rhombohedral MoPd4 (R-3m) was studied in optB86b-vdW, where its total magnetic moment per formula unit equals 0.00 μB. Within r2SCAN+U, hexagonal O8V3Zn2 (P6_3mc) (remark: the magnetic order is undecided) is found to have a net magnetic moment of 3.00 μB/formula unit. rhombohedral Fe6GaSi (R-3m) was studied in DFT (PBEsol), where its net magnetic moment per formula unit equals 10.68 μB. Within DFT (r2SCAN), monoclinic K7Rb3S5 (C2) is found to have a total magnetic moment per formula unit of 0.00 μB. orthorhombic Br3NSe2 (Fmm2) was studied in r2SCAN+D4, where its total spin moment equals 0.00 μB/formula unit. monoclinic Li8N24Tc12Ti (P2) was studied in r2SCANh, where its total spin moment equals 0.00 μB per formula unit. tetragonal F12Ni5Sn (I4_1md) was studied in r2SCAN+U, where its net moment equals 0.00 μB per formula unit. hexagonal CCaNi3Rh (P6/mmm) was studied in DFT (r2SCAN), where its net magnetic moment equals 0.00 μB/formula unit. hexagonal CCr2Ga (P6_3/mmc) was studied in DFT (PBE) (remark: in its own antiferromagnetic order), where its net magnetic moment equals 0.00 μB/formula unit. Within hybrid DFT (HSE06), tetragonal BeCu2GeTe4 (I-42m) is found to have a total spin moment per formula unit of 0.00 μB. TlCuTiS3 (Cmcm) was studied in r2SCAN+rVV10, where its magnetic moment equals 0.00 μB per formula unit. tetragonal F8Li2PuYb (I-4) was studied in DFT (r2SCAN), where its net moment equals 4.00 μB per formula unit.